Simulation summary

CoSc$_{2}$CGe [C2/m] by SevenNet-l3i5 (machine-learned potential) (remark: doubtful: it relaxed to a cell whose proportions differ from the given one's by over 8%) => cell volume (Z = 4) 285.4 Å³
body-centered cubic vanadium metal by rVV10 => cell volume (2 atoms) 27.20 Å³, volume per atom 13.60 Å³
La$_{2}$GaN$_{2}$ (lanthanum gallium nitride) [P4/nmm] by DFT-r2SCAN => cell volume (Z = 2) 183.0 Å³
GaIn$_{4}$As$_{3}$N$_{8}$ [P3m1] by DFT-r2SCAN => cell volume 234.4 Å³, number of formula units Z 1
Li5BrI4 [I4/mmm] by PBEsol+D3(BJ) => cell volume 469.0 Å³, number of formula units Z 2
RbYIn$_{2}$F$_{6}$ (rubidium yttrium indium fluoride) [R3] by PET-OMat-S (machine-learned potential) => cell volume (hexagonal axes, Z = 3) 703.9 Å³, volume per atom 23.46 Å³
InGaSb$_{2}$ (indium gallium antimonide) [P3m1] by PET-MAD-S 1.6 (machine-learned potential) => cell volume 383.7 Å³, number of formula units Z 3, volume per atom 31.98 Å³
AlInGa4As6 [Cm, no. 8] by DFT (LDA) => cell volume (Z = 2) 553.5 Å³, volume per atom 23.06 Å³
Ir-Zn compound Ir$_{3}$Zn [I4/mmm] by DFT-r2SCAN => cell volume 111.8 Å³, number of formula units Z 2
Ba$_{2}$BiBr (barium bismuth bromide) [R$\bar{3}$m] by DFT-PBEsol => cell volume (hexagonal axes) 499.2 Å³, number of atoms in the cell 12
PbZn$_{3}$Te$_{4}$ (lead zinc telluride) [I$\bar{4}$2m] by vdW-DF3-opt1 => cell volume 509.6 Å³, number of atoms in the cell 16, volume per atom 31.85 Å³
dimolybdenum boride [I4/m] by DFT-r2SCAN => cell volume 146.4 Å³, number of atoms in the cell 12, volume per atom 12.20 Å³